Computed values

GaAlN2 [Pm]; PET-OMAD-S (machine-learned potential); unit-cell volume: 106.2 Å³; number of atoms in the cell: 12
La2Br4ICl [Amm2]; HISS; unit-cell volume: 567.2 Å³; number of formula units Z: 2
InAl3P3N [P3m1]; r2SCAN meta-GGA; unit-cell volume: 151.8 Å³; number of atoms in the cell: 8
rock-salt ScS [Fm-3m]; AM05; unit-cell volume (Z = 4): 136.4 Å³
HgZn2S2Te [Imm2]; r2SCAN meta-GGA; unit-cell volume: 292.0 Å³; number of formula units Z: 2; volume per atom: 24.34 Å³
PtPd2 [P-3m1]; HSE12; unit-cell volume: 44.62 Å³; number of formula units Z: 1
MgZnSSe [P63mc]; r2SCAN meta-GGA; unit-cell volume: 182.2 Å³; number of atoms in the cell: 8; volume per atom: 22.77 Å³
Mg4Co [I4/m]; SevenNet-l3i5 (machine-learned potential); unit-cell volume (10 atoms): 191.1 Å³; volume per atom: 19.11 Å³